Calculated properties

Co2P3O10 in P-1
functional: r²SCAN+U
distance to the convex hull: 52 meV/atom
mass density: 2.73 g cm⁻³

CdSe in R3m
functional: r²SCAN+rVV10
distance to the convex hull: 0.0 meV/atom
cohesive energy E_c: 2.74 eV atom⁻¹
mass density: 5.60 g cm⁻³
measured: CdSe (P63mc): cohesive energy = 484 kJ/mol (heats of formation); CdSe (hexagonal, P63mc): density = 5.655 g/cm³ (single crystal, 298 K)

VC10O6N3H8 in C2
functional: r²SCAN+rVV10
distance to the convex hull: 183 meV/atom
cohesive energy E_c: 5.32 eV atom⁻¹
mass density: 1.95 g cm⁻³

Ho2SiO4S in Pbcm
functional: r²SCAN
remark: 4f levels left out
distance to the convex hull: 0.0 meV/atom
mass density: 6.89 g cm⁻³
measured: Ho2SiO4S (orthorhombic): density = 6.77 g/cm³ (single crystal, from X-ray lattice parameters)

FrLiCm2O4 in Cmcm
functional: r²SCAN
distance to the convex hull: 0.0 meV/atom
mass density: 9.76 g cm⁻³
net magnetisation: 0.00 μB per formula unit
formation energy with SOC: -2.775 eV atom⁻¹

LaAuOTe in P4/nmm
functional: r²SCAN
distance to the convex hull: 105 meV/atom
cohesive energy E_c: 5.10 eV atom⁻¹
mass density: 9.01 g cm⁻³
formation energy with SOC: -1.975 eV atom⁻¹

LiCoF6 in P-1
functional: r²SCAN+U
distance to the convex hull: 23 meV/atom
mass density: 3.39 g cm⁻³

TlCaPO4 in P21/m
functional: r²SCAN+rVV10
distance to the convex hull: 55 meV/atom
cohesive energy E_c: 5.35 eV atom⁻¹
mass density: 5.12 g cm⁻³
formation energy with SOC: -2.537 eV atom⁻¹

Cs3LuV2O8 in P21/m
functional: r²SCAN
distance to the convex hull: 0.0 meV/atom
cohesive energy E_c: 5.53 eV atom⁻¹
mass density: 5.08 g cm⁻³

Ba5Sb3Cl in P63/mcm
functional: r²SCAN+rVV10
distance to the convex hull: 0.0 meV/atom
cohesive energy E_c: 3.98 eV atom⁻¹
mass density: 5.29 g cm⁻³
formation energy with SOC: -1.663 eV atom⁻¹

U2NpN6 in C2/m
functional: r²SCAN
distance to the convex hull: 59 meV/atom
cohesive energy E_c: 6.31 eV atom⁻¹
mass density: 12.08 g cm⁻³
formation energy with SOC: -1.479 eV atom⁻¹

NaAlCr2O8 in C2/m
functional: r²SCAN
distance to the convex hull: 0.0 meV/atom
cohesive energy E_c: 5.05 eV atom⁻¹
mass density: 3.06 g cm⁻³

RbPbPO4 in P21/m
functional: r²SCAN
distance to the convex hull: 19 meV/atom
cohesive energy E_c: 4.81 eV atom⁻¹
mass density: 5.04 g cm⁻³
formation energy with SOC: -2.151 eV atom⁻¹

C6H6N2O2 in P21/c
functional: r²SCAN+rVV10
distance to the convex hull: 198 meV/atom
cohesive energy E_c: 5.03 eV atom⁻¹
mass density: 1.61 g cm⁻³

C19H18O2 in P21
functional: r²SCAN+rVV10
distance to the convex hull: 187 meV/atom
cohesive energy E_c: 5.07 eV atom⁻¹
mass density: 1.28 g cm⁻³

PbCdTeO6 in P-31c
functional: r²SCAN
distance to the convex hull: 20 meV/atom
cohesive energy E_c: 3.69 eV atom⁻¹
mass density: 7.48 g cm⁻³
formation energy with SOC: -1.075 eV atom⁻¹

Rb4Zr6CCl18 in C2/m
functional: r²SCAN+rVV10
distance to the convex hull: 0.0 meV/atom
cohesive energy E_c: 4.65 eV atom⁻¹
mass density: 3.29 g cm⁻³

C4H6CoN14 in P-1
functional: r²SCAN+rVV10
distance to the convex hull: 370 meV/atom
cohesive energy E_c: 4.46 eV atom⁻¹
mass density: 2.07 g cm⁻³

Fr3ICl2 in P-3m1
functional: r²SCAN+rVV10
distance to the convex hull: 57 meV/atom
mass density: 4.93 g cm⁻³
formation energy with SOC: -2.032 eV atom⁻¹

K3AcBr6 in P21/c
functional: r²SCAN+rVV10
distance to the convex hull: 58 meV/atom
cohesive energy E_c: 3.65 eV atom⁻¹
mass density: 3.66 g cm⁻³
formation energy with SOC: -2.098 eV atom⁻¹

CaPdAs in Pnma
functional: r²SCAN
distance to the convex hull: 0.0 meV/atom
cohesive energy E_c: 4.07 eV atom⁻¹
mass density: 5.70 g cm⁻³

ferroelectric RDP (RbH2PO4)
functional: r²SCAN
distance to the convex hull: 0.0 meV/atom
cohesive energy E_c: 4.48 eV atom⁻¹
mass density: 2.85 g cm⁻³
measured: RbH2PO4 (tetragonal, I-42d): density = 2.8 g/cm³ (single crystal, 298 K)

CuScSnTe3 in C2/m
functional: r²SCAN+rVV10
distance to the convex hull: 102 meV/atom
cohesive energy E_c: 3.83 eV atom⁻¹
mass density: 6.25 g cm⁻³
formation energy with SOC: -0.601 eV atom⁻¹

BaCu2SiSe3S in P1
functional: r²SCAN+rVV10
distance to the convex hull: 51 meV/atom
cohesive energy E_c: 4.24 eV atom⁻¹
mass density: 4.87 g cm⁻³

Y4CoCr3O12 in P-1
functional: r²SCAN+U
distance to the convex hull: 4 meV/atom
mass density: 5.86 g cm⁻³

CeHBr2 in P63/mmc
functional: r²SCAN+rVV10
distance to the convex hull: 0.0 meV/atom
cohesive energy E_c: 4.15 eV atom⁻¹
mass density: 5.08 g cm⁻³

AgBS2 in I-42d
functional: r²SCAN
distance to the convex hull: 44 meV/atom
cohesive energy E_c: 4.07 eV atom⁻¹
mass density: 4.70 g cm⁻³

Ra2YPuO6 in Fm-3m
functional: r²SCAN+U
distance to the convex hull: 0.0 meV/atom
mass density: 8.66 g cm⁻³

Sr6BiFe(BO3)6 in R-3
functional: r²SCAN+U
distance to the convex hull: 0.0 meV/atom
mass density: 4.73 g cm⁻³
formation energy with SOC: -2.862 eV atom⁻¹

TlPrP2Se6 in P21/c
functional: r²SCAN+rVV10
remark: 4f levels left out
distance to the convex hull: 0.0 meV/atom
mass density: 5.50 g cm⁻³
formation energy with SOC: -0.775 eV atom⁻¹

ordered Na0.5Li0.5Br in I-42d
functional: r²SCAN+rVV10
distance to the convex hull: 74 meV/atom
cohesive energy E_c: 3.12 eV atom⁻¹
mass density: 2.74 g cm⁻³

ordered Hf0.875Ti0.125O2 in P1
functional: r²SCAN
distance to the convex hull: 38 meV/atom
cohesive energy E_c: 7.65 eV atom⁻¹
mass density: 9.78 g cm⁻³
formation energy with SOC: -3.700 eV atom⁻¹
SOC-corrected cohesive energy: 7.54 eV atom⁻¹